Simulation summary

[PET-OMAD-S (machine-learned potential)] orthorhombic Ca2Cu2AsSb [Ama2]: conventional cell volume = 1005 Å³, number of formula units Z = 8, volume per atom = 20.94 Å³
[PET-MAD-S 1.6+D3(BJ) (machine-learned potential)] monoclinic YInCl6 [C2]: conventional cell volume (Z = 2) = 452.4 Å³
[DFT-PBEsol] hexagonal ScP [P63/mmc]: conventional cell volume = 74.97 Å³, number of formula units Z = 2
[DFT-PBEsol] tetragonal GaAl4P5 [I-4m2]: conventional cell volume = 408.0 Å³, number of formula units Z = 2, volume per atom = 20.40 Å³
[SG4] Cs2ScAlF4Cl4 [I4/mmm]: conventional cell volume = 531.7 Å³, number of formula units Z = 2
[DFT-r2SCAN] cubic Ta3Pd [Pm-3n]: conventional cell volume = 138.2 Å³, number of formula units Z = 2
[DFT-r2SCAN] tetragonal NpPtGa5 [P4/mmm]: conventional cell volume = 128.9 Å³, number of formula units Z = 1, volume per atom = 18.42 Å³
[r²SCAN+U] rhombohedral MgNiGa4O8 [R3m]: conventional cell volume (hexagonal axes, 42 atoms) = 430.1 Å³
[DFT-PBEsol] hexagonal Na2Cd2GeSn [P-6m2]: conventional cell volume = 138.1 Å³, number of formula units Z = 1
[TPSSh] tetragonal NaGaTe2 [I-42d]: conventional cell volume (16 atoms) = 547.5 Å³, volume per atom = 34.22 Å³
[r²SCAN+U] trigonal RbKUCl6 [P-31c]: conventional cell volume = 665.6 Å³, number of formula units Z = 2
[DFT-r2SCAN] PtPdNi2 [R-3m]: conventional cell volume (hexagonal axes) = 159.3 Å³, number of atoms in the cell = 12, volume per atom = 13.27 Å³
[DFT-r2SCAN] tetragonal MoPdAg2 [P4/nmm]: conventional cell volume = 128.5 Å³, number of formula units Z = 2
[DFT-r2SCAN] orthorhombic Na2PdH3 [Immm]: conventional cell volume (Z = 2) = 147.6 Å³, volume per atom = 12.30 Å³
[r²SCAN+rVV10] monoclinic ordered Cs1.75K0.25TlMnBr3Cl3 [C2]: conventional cell volume = 2562 Å³, number of atoms in the cell = 80
[DFT-r2SCAN] monoclinic BaCdSn2Te4 [P2/m]: conventional cell volume = 275.6 Å³, number of atoms in the cell = 8, volume per atom = 34.45 Å³
[r²SCAN+D4] InGaCdO4 [Imma]: conventional cell volume (28 atoms) = 350.0 Å³
[DFT-r2SCAN] trigonal NiAuSn2 [P-3m1]: conventional cell volume (4 atoms) = 78.10 Å³
[DFT-HSE06] alpha-AgGaO2 [R-3m]: conventional cell volume (hexagonal axes) = 145.0 Å³, number of formula units Z = 3
[PET-OMat-S (machine-learned potential)] InGa5N5Sb [P3m1]: conventional cell volume (12 atoms) = 192.9 Å³
[DFT-r2SCAN] Ni2CuSn [P4/mmm]: conventional cell volume = 51.78 Å³, number of formula units Z = 1
[r²SCAN+rVV10] monoclinic LiBaAl3N4 [Cm]: conventional cell volume = 214.9 Å³, number of atoms in the cell = 18
[DFT-PBEsol] tetragonal LiAg5Sb2O8 [P-4]: conventional cell volume (16 atoms) = 230.8 Å³
[DFT-PBEsol] Li2Zn2SbP [P-4m2]: conventional cell volume = 107.8 Å³, number of atoms in the cell = 6
[DFT-r2SCAN] orthorhombic Mo2WCo5Ni4 [Pmm2]: conventional cell volume = 137.1 Å³, number of atoms in the cell = 12
[DFT-r2SCAN] tetragonal Sr9In4N [I4/m]: conventional cell volume = 1018 Å³, number of atoms in the cell = 28, volume per atom = 36.34 Å³
[HSEsol] rock-salt ZrN [Fm-3m]: conventional cell volume (8 atoms) = 93.32 Å³, volume per atom = 11.66 Å³
[DFT-r2SCAN] monoclinic KLaSiO4 [P21/c]: conventional cell volume (28 atoms) = 388.6 Å³, volume per atom = 13.88 Å³
[r²SCAN+D3(BJ)] monoclinic AgAuP2O4 [Pm]: conventional cell volume = 236.7 Å³, number of atoms in the cell = 16, volume per atom = 14.79 Å³
[PET-MAD-S 1.6 (machine-learned potential)] Nb2Ni3Co [R-3m]: conventional cell volume (hexagonal axes) = 227.6 Å³, number of formula units Z = 3
[MACE-MPA-0 (machine-learned potential)] trigonal Li9Mg2GeO3 [P-3m1]: conventional cell volume (15 atoms) = 206.5 Å³, volume per atom = 13.77 Å³
[rigid-ion Morse (force field)] alpha-quartz SiO2 [P3221]: conventional cell volume = 114.1 Å³, number of formula units Z = 3, volume per atom = 12.68 Å³